Holes in PbZrO4 (I41/a) was studied in HSE06 + SOC, where its Seebeck coefficient at 600 K and a carrier concentration of 1e+18 cm⁻³ equals 757 μV K⁻¹, its Seebeck coefficient at 600 K and a carrier concentration of 1e+19 cm⁻³ equals 559 μV K⁻¹, its Seebeck coefficient at 600 K and a carrier concentration of 1e+20 cm⁻³ equals 363 μV K⁻¹ and its Seebeck coefficient at 600 K and a carrier concentration of 1e+21 cm⁻³ equals 188 μV K⁻¹.

Within r2SCAN, CuZnF5 (P21/c) is found to have a G of 21.5 GPa, an E of 57.2 GPa, a Poisson's ratio of 0.33, a density of 4.61 g/cc, an inverse volume compressibility of 50.0 GPa and an elastic anisotropy (universal index) of 4.8.

Tl2CaHfO6 (R3) was studied in r2SCAN, where its ΔE_hull equals 65 meV/atom, its cohesive energy (E_coh) equals 5.12 eV atom⁻¹, its density equals 8.61 g/cc and its formation energy E_f calculated with spin–orbit coupling (SOC) equals -2.134 eV atom⁻¹.

Within r²SCAN+rVV10, tin disulfide (Fd-3m) is found to have an atomic volume of 23.2 Å³/atom.

La2Rh3ZnAs4 (P-4m2) was studied in r2SCAN, where its formation enthalpy equals -0.98 eV atom⁻¹.

Gd3AlO6 (Cmc21) was studied in r2SCAN, where its density equals 7.24 g/cc, its formation energy ΔEcp relative to the most competing phases equals 12 meV/atom and its cohesive energy (E_coh) equals 6.91 eV atom⁻¹.

Within HSE06, CaZrV2O8 (I-4m2) is found to have a calculated minimum direct energy gap of 4.07 eV, a density of 3.99 g/cc and a formation energy ΔEcp relative to the most competing phases of 14 meV/atom.

Within r2SCAN, Er2Ni2In (Cmmm) is found to have a lightness (L*) of 78, a CIELAB red-green coordinate a* of 3, a colour coordinate b* of 4 and a chroma (C*ab) of 5.

Within HSE06, Ag2CdSnTe2SSe (P1) is found to have an average nearest-neighbor distance around Te (CN = 4) of 2.802 Å.

RbLi2YCl6 (R-3) was studied in r²SCAN+rVV10, where its ΔE_hull equals 34 meV/atom, its cohesive energy (E_coh) equals 4.02 eV atom⁻¹ and its density equals 2.34 g/cc.

Within r²SCAN+rVV10, silver gallium telluride (I-42d) (at 300 K) is found to have a cubic-to-harmonic force ratio in percent at classical thermal displacements of 23, a percent 4-phonon contribution to τ⁻¹ of heat-carrying phonons of 27 and a percentage contribution of tunneling to thermal conductivity of 6.

Within r2SCAN, rubidium niobate (P-1) is found to have a ΔE_hull of 0.0 meV/atom, a cohesive energy (E_coh) of 5.87 eV atom⁻¹ and a density of 4.30 g/cc.